* Mg5Al2 [Ibam]: DFT-r2SCAN hull distance 33 meV per atom, cohesion energy 2.23 eV atom⁻¹, DOS(EF) 0.37 per eV per atom, unrenormalized Sommerfeld coefficient γ0 6.02 mJ/(mol K²), crystal density 1.96 g cm⁻³
* C14H14CdN4S2 [P2_1/c]: r²SCAN+rVV10 vibrational entropy at 50 K 74 J/(mol K), vibrational entropy at 100 K 178 J/(mol K), vibrational entropy at 200 K 340 J/(mol K), vibrational entropy at 298 K 469 J/(mol K), vibrational entropy at 600 K 788 J/(mol K), vibrational entropy at 1000 K 1106 J/(mol K)
* HfTi2O [C2/c]: r²SCAN, harmonic upper edge divided by lower edge of the lowest-frequency gap in the r2SCAN phonon spectrum (set to 1 without a gap) 1.11, zero-point energy (ZPE) calculated with r2SCAN 47.6 meV per atom, lattice vibrational entropy (r2SCAN, T = 298 K) 98.0 J/(mol K), r2SCAN harmonic volumetric specific heat at 298 K 2.431 MJ/(m³·K)
* In15Sn4Bi [P4/mmm]: DFT-r2SCAN cohesion energy 2.51 eV atom⁻¹, DOS(EF) 0.48 per eV per atom, unrenormalized Sommerfeld coefficient γ0 22.8 mJ/(mol K²), crystal density 7.42 g cm⁻³, formation energy with SOC 0.057 eV atom⁻¹
* IrPtZnGa [Pmmm]: DFT-r2SCAN hull distance 48 meV per atom, cohesion energy 4.78 eV atom⁻¹, DOS(EF) 0.27 per eV per atom, unrenormalized Sommerfeld coefficient γ0 2.52 mJ/(mol K²), crystal density 15.47 g cm⁻³, formation energy with SOC -0.474 eV atom⁻¹
* Gd3Ni5Al19 [Cmcm]: DFT-r2SCAN hull distance 4 meV per atom, cohesion energy 4.36 eV atom⁻¹, DOS(EF) 0.25 per eV per atom, unrenormalized Sommerfeld coefficient γ0 15.7 mJ/(mol K²), crystal density 4.88 g cm⁻³
* K4Np3TiS8 [R-3m]: r²SCAN+rVV10 hull distance 37 meV per atom, cohesion energy 4.83 eV atom⁻¹, DOS(EF) 0.16 per eV per atom, unrenormalized Sommerfeld coefficient γ0 5.9 mJ/(mol K²), crystal density 4.78 g cm⁻³, formation energy with SOC -1.801 eV atom⁻¹
* BaCuAmSe3 [Cmcm]: r²SCAN+rVV10 hull distance 0.0 meV per atom, cohesion energy 4.53 eV atom⁻¹, DOS(EF) 0.46 per eV per atom, unrenormalized Sommerfeld coefficient γ0 6.54 mJ/(mol K²), crystal density 7.18 g cm⁻³, formation energy with SOC -1.693 eV atom⁻¹